Computed values

SrGeOsO6 (#5) by r²SCAN => cell volume per atom 13.4 Å^3/atom
BaSr3SSe3 (#47) by r²SCAN+D3(BJ)-ATM => average electronic part of the relative permittivity 4.651, static refractive index n(0) averaged over directions 2.156
BP (001) contacted by Pd2Si by r²SCAN with HSE06 band edges (remark: this method failed a lab check: a barrier's change between two contacts on one III–V crystal; this method failed a lab check: a barrier's change between two nitrides or other such compounds on Si or Ge) => Schottky barrier Φn 1.45 eV, Schottky barrier Φp 0.496 eV
Cu5Zn2Si (I4/mmm) by r²SCAN => ρλ product along the least favorable axis 9.04 ×10⁻¹⁶ Ω m²
IrPt2Ge4 (C2/m) by r²SCAN => ρλ product along the least favorable axis 56.8 ×10⁻¹⁶ Ω m²
Y2Pd4ZnGe3 (P-4m2) by r²SCAN (remark: metallic, and in good metals electrons carry most of the heat) => ratio of bulk modulus to shear modulus 3.73, speed of sound (longitudinal) 4.58 km s⁻¹, shear-wave speed cs 2.04 km s⁻¹, average acoustic velocity 2.30 km s⁻¹, T_Debye 260 K, κph,min 0.70 W/mK
A15 iron (#223) by MEAM (force field) => lowest zone-centre optic mode frequency (negative when imaginary) 131.2 cm^-1
NiGeS3 (Amm2) by r²SCAN+rVV10 shifted to the HSE06 gap => computed absorption threshold measured from the band-gap energy 0.31 eV, direct absorption edge (α = 10 μm⁻¹) 3.22 eV, direct absorption coefficient at 589 nm 0.00 per μm, theoretical maximum power conversion efficiency of a 0.5 μm thick solar cell from direct absorption 12.0 %
MgAu5Zn (#123) by r²SCAN => elastic stiffness C11 145 GPa, elastic stiffness C12 104 GPa, elastic stiffness C13 111 GPa, elastic stiffness C33 139 GPa, elastic stiffness C44 31.4 GPa, elastic stiffness C66 7.4 GPa
a-P12Se88 (at.%) by r²SCAN+rVV10 (remark: a learned potential made the glass) => average Z*(P) 1.59 e, average Z*(Se) -0.22 e
Sc5Rh4In (#123) by r²SCAN => Sc 3d projected DOS at the Fermi level (states/eV per Sc atom) 0.33, Rh 4d projected DOS at the Fermi level (states/eV per Rh atom) 0.33, In 5s projected DOS at the Fermi level (states/eV per In atom) 0.035, In 5p projected DOS at the Fermi level (states/eV per In atom) 0.43
Zr2Pd2LiAg (Amm2) by r²SCAN (remark: doubtful: the cell and its end members may not have kept one structure) => mixing enthalpy with respect to I4mm ZrPdAg and I4mm ZrPdLi -18.52 meV atom⁻¹
BaSr3Te4 (Pm-3m), at 600 K by r²SCAN+rVV10 => third-order anharmonic force in classically sampled thermal configurations as a percent of the harmonic force 27, four-phonon scattering as a percentage of all scattering of heat-carrying phonons 22, percentage contribution of tunneling to thermal conductivity 8
AgNbO(SeO3)2 (Cmcm), holes by r²SCAN+SOC (remark: The holes are so heavy that they may hop rather than move in bands, which the calculation assumes) => peak τ-scaled power factor σS²/τ at 300 K 7.1 ×10¹⁰ W/(m K² s), peak τ-scaled power factor σS²/τ at 600 K 6.9 ×10¹⁰ W/(m K² s), peak τ-scaled power factor σS²/τ at 900 K 5.5 ×10¹⁰ W/(m K² s)
LiTaO3 (Pnma), Ni on Li's site, in the growth that favours it most by r²SCAN with HSE06 band edges (remark: further charges may be stable) => defect formation enthalpy with the Fermi energy at midgap -0.55 eV
L21 MnPd2In, -1.5% biaxial strain in the (001) plane by r²SCAN => DOS near EF (about ±0.2 eV) 0.416 states/eV per atom, mean Fermi speed 8.383 10⁵ m/s, spin polarisation near the Fermi level -18.38 %, maximum spin magnetic moment on a single atom 4.304 μB, strain-induced change in total energy 0.645 meV atom⁻¹, direction-averaged in-plane stress σip (positive for tension) -0.636 GPa [experiment: unstrained MnPd2In (cubic, Fm-3m): ordered moment = 4.3 μB (for Mn, 4.2 K)]
Mg5Ge2N6 (#51) by HSE => computed minimum direct band gap 2.71 eV, computed electronic band gap Eg with SOC included 2.71 eV, crystal density 3.81 g/cm^3, energy relative to competing phases 107 meV atom⁻¹
CdGaSbTe (#160), holes by HSE06+SOC => Seebeck coefficient at 300 K and a carrier concentration of 1e+18 cm⁻³ 310 uV/K, Seebeck coefficient at 300 K and a carrier concentration of 1e+19 cm⁻³ 158 uV/K, Seebeck coefficient at 300 K and a carrier concentration of 1e+20 cm⁻³ 78 uV/K
Mn3Al3Si2Ge (#42) by GGA-PBEsol => K0 176 GPa
DyWB4 (#55) by r²SCAN => r.m.s. amplitude of vibration of dysprosium parallel to the a axis at 298 K 0.052 Å, root mean square displacement (RMSD) of Dy along the crystallographic b axis at 298 K 0.052 Å, rms displacement of Dy along c at 298 K 0.050 Å, r.m.s. amplitude of vibration of tungsten parallel to the a axis at 298 K 0.041 Å, root mean square displacement (RMSD) of W along the crystallographic b axis at 298 K 0.041 Å, rms displacement of W along c at 298 K 0.042 Å
lithium manganate(V) (Li3MnO4) (#31) by r²SCAN+U and HSE06 => elastic stiffness C44 34.5 GPa, elastic stiffness C55 40.2 GPa, elastic stiffness C66 34.4 GPa
MgBeSe2 (#122) by HSE => computed band gap 3.65 eV
Ge7Si25 (#1) by HSE06+SOC => 600 K conductivity-to-relaxation-time ratio (undoped) 0.00040 ×10¹⁸ per Ω m s, 900 K conductivity-to-relaxation-time ratio (undoped) 0.023 ×10¹⁸ per Ω m s
Zn2GaAl4 (#166) by r²SCAN => E_f 0.05 eV/atom